Computed values

r2SCAN+DMFT at 600 K with no U on the anions, paramagnetic predicts that TiSc4N5 (#87) (double counting: following, bands: r2scan, kelvin: 600, wavelength: 633) has a lowest plasmon energy (DMFT, best-conducting or mean polarization) of 1.47 eV.